ZrPdAu2 (Pmmn) / r2SCAN / single-crystal elastic constant C11: 265 GPa / single-crystal elastic constant C12: 134 GPa / single-crystal elastic constant C13: 108 GPa / single-crystal elastic constant C22: 180 GPa / single-crystal elastic constant C23: 148 GPa / single-crystal elastic constant C33: 273 GPa
FeSrTeO6 (C2, monoclinic) / r2SCAN+U / single-crystal elastic constant C11: 216 GPa / single-crystal elastic constant C12: 93.6 GPa / single-crystal elastic constant C13: 54.0 GPa / single-crystal elastic constant C22: 215 GPa / single-crystal elastic constant C23: 55.0 GPa / single-crystal elastic constant C33: 115 GPa
Nb2MnSi2 (C2/m) / r2SCAN / single-crystal elastic constant C44: 137 GPa / single-crystal elastic constant C55: 113 GPa / single-crystal elastic constant C66: 127 GPa / single-crystal elastic constant C15: -0.4 GPa / single-crystal elastic constant C25: -7.7 GPa / single-crystal elastic constant C35: 9.9 GPa
C8H13N3O5 (P21, monoclinic) / r2SCAN+rVV10 / single-crystal elastic constant C11: 15.4 GPa / single-crystal elastic constant C12: 12.6 GPa / single-crystal elastic constant C13: 3.4 GPa / single-crystal elastic constant C22: 34.4 GPa / single-crystal elastic constant C23: 8.9 GPa / single-crystal elastic constant C33: 24.5 GPa
PdBa2P3 (P21/c, monoclinic) / r2SCAN+rVV10 / single-crystal elastic constant C46: -3.6 GPa
Cr2NiS4 (C2/m, monoclinic) / r2SCAN / single-crystal elastic constant C46: 1.9 GPa
Zn4AuPt3La2 (P-4m2, tetragonal) / r2SCAN / single-crystal elastic constant C11: 118 GPa / single-crystal elastic constant C12: 95.4 GPa / single-crystal elastic constant C13: 114 GPa / single-crystal elastic constant C33: 136 GPa / single-crystal elastic constant C44: 26.2 GPa / single-crystal elastic constant C66: 0.6 GPa
CrTa3S6 (P6322) / r2SCAN / single-crystal elastic constant C11: 229 GPa / single-crystal elastic constant C12: 56.8 GPa / single-crystal elastic constant C13: 37.2 GPa / single-crystal elastic constant C33: 137 GPa / single-crystal elastic constant C44: 67.5 GPa
Rh2RuSc3Si3 (Amm2, orthorhombic) / r2SCAN / single-crystal elastic constant C11: 220 GPa / single-crystal elastic constant C12: 118 GPa / single-crystal elastic constant C13: 121 GPa / single-crystal elastic constant C22: 294 GPa / single-crystal elastic constant C23: 100 GPa / single-crystal elastic constant C33: 294 GPa
V4Ir2CN (P-3m1) / r2SCAN / single-crystal elastic constant C11: 530 GPa / single-crystal elastic constant C12: 160 GPa / single-crystal elastic constant C13: 185 GPa / single-crystal elastic constant C33: 576 GPa / single-crystal elastic constant C44: 140 GPa / single-crystal elastic constant C14: -2.0 GPa
silver sodium nitrite (Fdd2, orthorhombic) / r2SCAN / single-crystal elastic constant C11: 21.9 GPa / single-crystal elastic constant C12: 22.0 GPa / single-crystal elastic constant C13: 15.0 GPa / single-crystal elastic constant C22: 52.7 GPa / single-crystal elastic constant C23: 20.3 GPa / single-crystal elastic constant C33: 92.8 GPa
Ga3IrBa (Pm-3m, cubic) / r2SCAN / single-crystal elastic constant C11: 205 GPa / single-crystal elastic constant C12: 25.7 GPa / single-crystal elastic constant C44: 26.7 GPa